{"compound": "Ho6Mn23", "space_group": "Fm-3m", "method": "r2SCAN", "remark": "not an altermagnet", "transport spin polarization for the optimal current direction [%]": 0.00, "maximum altermagnetic splitting ΔE_max [eV]": 0.00, "mean altermagnetic spin-splitting energy ⟨ΔE⟩ [eV]": 0.000}
{"compound": "diamond cubic Si", "system": "pair made of a Zn substitutional and a C interstitial (Zn_Si–C_i)", "method": "HSE06", "remark": "Zn_Si–C_i(+1) can rearrange into a lower defect; Zn_Si–C_i(+1) has rearranged away from the named sites; the host may rearrange around Zn_Si–C_i(+1); Zn_Si–C_i can rearrange into a lower defect", "binding energy of the complex (Zn_Si× + C_i• -> (Zn_Si–C_i)•, energy released on pairing) [eV]": 1.76}
{"compound": "Y3Si5 on ZnSe(001)", "method": "r2SCAN with HSE06 band edges", "remark": "this method failed a lab check: a barrier's change between two contacts on one III–V crystal; this method failed a lab check: a barrier's change between two nitrides or other such compounds on Si or Ge", "electron barrier height [eV]": 0.692, "hole barrier height [eV]": 1.60}
{"compound": "sodium iron platinum oxide (Na4FePtO6)", "space_group": "C2", "system": "evaluated at temperature T = 600 K", "method": "r2SCAN+U", "median mean free path of heat-carrying phonons [nm]": 11, "median vg of heat-carrying phonons [km/s]": 3.1, "thermal-conductivity-weighted median phonon lifetime [ps]": 3.3}
{"compound": "Fe6Zn2B", "space_group": "Fm-3m", "method": "r2SCAN", "unscreened intraband plasma energy [eV]": 4.30, "lowest plasmon excitation energy [eV]": 16.96, "localised surface plasmon Q factor (−ε1/ε2) for 633 nm light": 0.34, "solar absorptance of an opaque sample [%]": 39, "T_vis of a 10 nm film [%]": 26, "average interband dielectric loss factor ε″ over the 800–2500 nm band": 39}
{"compound": "zinc fluoride (ZnF3)", "space_group": "R-3c", "method": "r2SCAN", "site-resolved magnetic moment (Zn) [μB]": 0.30, "site-resolved magnetic moment (F) [μB]": 0.24}
{"compound": "intermetallic Cu3Fe2Co", "space_group": "Pm", "system": "at 6 GPa", "method": "mTASK", "D(E) averaged from about 0.2 eV below to about 0.2 eV above EF [states/eV per atom]": 0.507, "spin polarisation of the electronic states near the Fermi level [%]": -48.60, "largest on-site spin moment [μB]": 2.882}
{"compound": "intermetallic YSc2Pd3", "space_group": "P4/mmm", "method": "PET-OMat-S (machine-learned potential)", "ΔEf [eV atom⁻¹]": -0.88}
{"compound": "cobalt aluminum germanide (CoAl6Ge2)", "space_group": "P-62m", "method": "r2SCAN", "electron-phonon resistivity at 300 K [μΩ-cm]": 14.0}
{"compound": "potassium lithium zinc fluoride (K2LiZnF6)", "space_group": "Fm-3m", "method": "r2SCAN", "average spin moment per Zn atom including induced moments [μB]": 1}
{"compound": "hafnium zirconium titanium nitride (Hf3Zr3TiN8)", "space_group": "R-3m", "method": "r2SCAN", "reflection dip wavelength λ_dip [nm]": 530, "dip reflectance [%]": 3}
{"compound": "Mg2HfRh5B2", "space_group": "P4/mbm", "method": "r2SCAN", "optical dielectric constant (real part, 633 nm)": 2.8, "Im(ε) at 633 nm": 19}
{"compound": "MgCu5", "space_group": "R32", "method": "r2SCAN", "unscreened intraband plasma energy [eV]": 7.62, "lowest principal unscreened plasma frequency [eV]": 7.39, "lowest plasmon excitation energy [eV]": 12.57, "localised surface plasmon Q factor (−ε1/ε2) for 633 nm light": 1.6, "solar absorptance of an opaque sample [%]": 21, "T_vis of a 10 nm film [%]": 35}
{"compound": "mercury bismuth antimonide (HgBiSb)", "space_group": "I4mm", "method": "r2SCAN+rVV10", "σ_abs/V for a small spherical nanoparticle in water at λ = 400–700 nm [μm²/μm³]": 16, "σ_abs/V for a small spherical nanoparticle in water at λ = 700–1350 nm [μm²/μm³]": 1.5}
{"compound": "intermetallic Ag6Cu", "space_group": "R-3", "method": "r2SCAN", "a-axis lattice constant [Å]": 7.566, "unit-cell edge length c [Å]": 6.994, "crystallographic density Dx [g cm⁻³]": 10.21, "average nearest-neighbor distance ⟨dNN⟩ [Å]": 2.793, "shortest interatomic distance [Å]": 2.786}
{"compound": "intermetallic VMnFeMg", "space_group": "F-43m", "method": "PBEsol", "remark": "doubtful", "B0 [GPa]": 145}
{"compound": "monolayer antimonene on Mg(0001)", "method": "r2SCAN+rVV10", "unrelaxed separation energy per unit area [J m⁻²]": 0.469, "interlayer spacing at the contact [Å]": 2.79, "WF of the contact [eV]": 3.93, "vacuum level (VL) shift due to the added sheet [eV]": 0.232}
{"compound": "ZrFe4Au", "space_group": "F-43m", "system": "-0.5% biaxial strain in the (001) plane", "method": "r2SCAN", "D(E) averaged from about 0.2 eV below to about 0.2 eV above EF [states/eV per atom]": 0.442, "spin polarisation of the electronic states near the Fermi level [%]": -20.26, "largest on-site spin moment [μB]": 2.644, "E(ε) − E(0) [meV/atom]": 0.527, "half-trace of the in-plane stress tensor (compression negative) [GPa]": -1.276}
{"compound": "AlGaAs2 (112) (P-4m2) [zincblende (110)]/RbHgF3 (110) (Pm-3m)", "method": "r2SCAN+rVV10 with HSE06 band edges", "VBO (AlGaAs2 − RbHgF3) [eV]": 1.94, "CBO (AlGaAs2 − RbHgF3) [eV]": 1.46}
{"compound": "rutile MgF2", "lab value": "band gap 12.2 eV", "method": "HSE06", "theoretical direct gap Eg^dir [eV]": 9.54}
{"compound": "intermetallic SrAu4ZnIn", "space_group": "I-4m2", "method": "PBEsol", "atomic volume [A^3/atom]": 19.7}
{"compound": "intermetallic Sr2Pd7", "space_group": "R-3m", "method": "r2SCAN", "atomic volume [A^3/atom]": 19.1}
{"compound": "FeU2S5", "space_group": "C2/c", "method": "r2SCAN", "elastic modulus c11 [GPa]": 133, "elastic modulus c12 [GPa]": 56.5, "elastic modulus c13 [GPa]": 60.6, "elastic modulus c22 [GPa]": 108, "elastic modulus c23 [GPa]": 77.1, "elastic modulus c33 [GPa]": 150}
{"compound": "BeMg3SeTeS2", "space_group": "Cm", "system": "uniaxial ε_[010] = +1.6%, ε⊥ = 0", "method": "PBEsol", "lowest zone-center optical phonon frequency (negative if imaginary) [1/cm]": 59.36, "average high-frequency dielectric constant": 5.101, "directionally averaged long-wavelength refractive index": 2.259}